Calculated properties

Rh3Ni5 (I-4m2, tetragonal) by DFT-r2SCAN -> density of states within about 0.4 eV of the Fermi energy 1.078 states/eV per atom, spin polarization ratio near the Fermi energy -48.64 %, max. atomic spin moment ms 1.009 μ_B
SrLaAuTe3 (Pnma, orthorhombic) by r²SCAN+rVV10 -> average on-site force constant of Sr 46 N/m, average on-site force constant of La 97 N/m, average on-site force constant of Au 43 N/m, average on-site force constant of Te 81 N/m
La2NiCuCd4 (Amm2, orthorhombic) by DFT-r2SCAN -> resistivity–mean free path product along the worst axis 73.2 ×10⁻¹⁶ Ω m²
SrNiAl4Si2 (P4/mmm, tetragonal) by DFT-r2SCAN -> 450 nm reflectance 54 %, 550 nm reflectance 53 %, 633 nm reflectance 50 %, 650 nm reflectance 50 %
NiZrF6 (R-3, rhombohedral) by r²SCAN+U (remark: without LO-TO splitting) -> ω_max(Γ) 644 cm⁻¹
zinc-blende MnSe by DFT-r2SCAN -> net spin moment 0.00 μ_B/atom
Cd2Zn5S5Te2 (R3m) by PET-OMat-S (machine-learned potential) -> lowest ω_opt(Γ) (< 0 if imaginary) 25.86 cm⁻¹
cubic SrF2(111) deposited on trigonal CaMg2Sb2(0001), fit 2 by r²SCAN+rVV10 with HSE06 band edges -> valence band offset Ev(SrF2) − Ev(CaMg2Sb2) -6.70 eV, conduction band offset Ec(SrF2) − Ec(CaMg2Sb2) 1.20 eV
ordered Sc0.5Al0.5N (C2/m, monoclinic), uniaxially strained by -1% along [100] by DFT (LDA) -> calculated band gap 0.68 eV
BaSn2AsN (Pna2_1, orthorhombic) by r²SCAN+rVV10 -> calculated lowest direct bandgap 1.15 eV
CdMnInBr5 (C2/c, monoclinic) by r²SCAN+U+rVV10 -> AFM–PM transition temperature TN 3.5 K, molecular-field ordering temperature 4.6 K, θCW -4.6 K, magnon bandwidth 0.48 meV, speed of the fastest magnons 0.34 km s⁻¹, minimum magnon velocity v_min 0.21 km s⁻¹
Fm-3m Al(111) on R-3 BaSnF6(10-10), fit 4 by r²SCAN+rVV10 with HSE06 band edges (remark: this method failed a lab check: a barrier's change between two metals on one substrate) -> n-type barrier height 0.291 eV, p-type barrier height 7.46 eV